{"formula": "Fe2 H1 Li3 O14 P4", "sg": "P1̄, No. 2", "xc": "r²SCAN+U", "magnetic moment per formula unit [μB]": 0.00}
{"formula": "potassium red bronze (KMo₃O₉)", "xc": "SCAN", "magnetic moment per formula unit [μB]": 0.00}
{"formula": "F6 In1 Sb1 V1", "sg": "P3, No. 143", "xc": "N12-SX", "magnetic moment per formula unit [μB]": 3.00}
{"formula": "O4 Os1 Pt1", "sg": "Cmmm, No. 65", "xc": "PBEsol", "magnetic moment per formula unit [μB]": 0.00}
{"formula": "C1 Nb3", "sg": "Pmmn, No. 59", "xc": "r2SCAN", "magnetic moment per formula unit [μB]": 0.00}
{"formula": "Ba1 Ir2 Sn2", "sg": "P4/nmm, No. 129", "xc": "SCAN", "magnetic moment per formula unit [μB]": 0.00}
{"formula": "Mg1 Mn1 S4 V1", "sg": "Imm2, No. 44", "xc": "r2SCAN", "magnetic moment per formula unit [μB]": 6.00}
{"formula": "Ge1 P1 Pr2", "sg": "Cmcm, No. 63", "xc": "HSE06", "remark": "4f moments left out", "magnetic moment per formula unit [μB]": 0.00}